CrTlO2 in No. 166 was studied in GGA-PBEsol, where its cell volume (hexagonal axes, Z = 3) equals 164.4 Å³.
Y6P2SbAs3 in No. 8 was studied in r²SCAN, where its cell volume (Z = 2) equals 597.7 Å³.
LaMn5P3 in Cmcm was studied in GGA-PBE, where its cell volume equals 508.0 Å³, its number of formula units Z equals 4 and its volume per atom equals 14.11 Å³.
CoLa2Sb3 in No. 73 was studied in r²SCAN+rVV10, where its cell volume (Z = 16) equals 2684 Å³.
Within PET-OMat-S (machine-learned potential), CuCo7 in No. 225 is found to have a cell volume (32 atoms) of 351.2 Å³.
Within optB86b-vdW, AlGa3Sb4 in No. 156 is found to have a cell volume of 235.2 Å³ and a number of formula units Z of 1.
Al3In2As5 in No. 119 was studied in PET-OMat-S (machine-learned potential), where its cell volume equals 516.2 Å³, its number of formula units Z equals 2 and its volume per atom equals 25.81 Å³.
Within GGA-PBEsol, OsMoTa2 in No. 225 is found to have a cell volume of 255.3 Å³, a number of atoms in the cell of 16 and a volume per atom of 15.96 Å³.
AgCd3Ca8 in No. 89 was studied in PET-MAD-S 1.6 (machine-learned potential), where its cell volume (12 atoms) equals 397.8 Å³ and its volume per atom equals 33.15 Å³.
Within DFT-LDA, Mg4AgAl in I422 is found to have a cell volume of 237.6 Å³ and a number of atoms in the cell of 12.
Cu6Ag2Rh3Ni in No. 107 was studied in SevenNet-0 (machine-learned potential), where its cell volume (24 atoms) equals 324.8 Å³.
Within r²SCAN, Au2PdMn2 in No. 139 is found to have a cell volume (Z = 2) of 161.2 Å³.
Within r²SCAN, Ta2WO8 in Cmmm is found to have a cell volume of 259.6 Å³, a number of formula units Z of 2 and a volume per atom of 11.80 Å³.
Within MACE-MPA-0 (machine-learned potential), CuBr in Fm-3m is found to have a cell volume of 158.7 Å³ and a number of atoms in the cell of 8.
Mo5W2Ta in No. 139 was studied in HSE, where its cell volume equals 252.6 Å³, its number of atoms in the cell equals 16 and its volume per atom equals 15.79 Å³.
Within AM05, MoTi7 in No. 123 is found to have a cell volume of 132.3 Å³ and a number of formula units Z of 1.
MnAu2Ga in Fm-3m was studied in OFR2, where its cell volume equals 254.7 Å³ and its number of formula units Z equals 4.
Al2GaIn3Sb6 in No. 156 was studied in GGA-PBEsol, where its cell volume (12 atoms) equals 381.9 Å³.
Within GGA-PBEsol, AlCr in No. 63 is found to have a cell volume (Z = 4) of 103.5 Å³ and a volume per atom of 12.94 Å³.
Within rev-vdW-DF2, Mg3GeO4 in Cm is found to have a cell volume (16 atoms) of 173.7 Å³.
Cr5CuSe8 in No. 216 was studied in r²SCAN, where its cell volume (56 atoms) equals 1153 Å³.
Within DFT-LDA, MoWN2 in No. 156 is found to have a cell volume of 78.40 Å³ and a number of formula units Z of 2.
Fe4BaKO8 in No. 146 was studied in r²SCAN, where its cell volume (hexagonal axes) equals 625.4 Å³ and its number of formula units Z equals 3.
NbTiLaKO6 in No. 216 was studied in GGA-PBE, where its cell volume equals 509.8 Å³ and its number of formula units Z equals 4.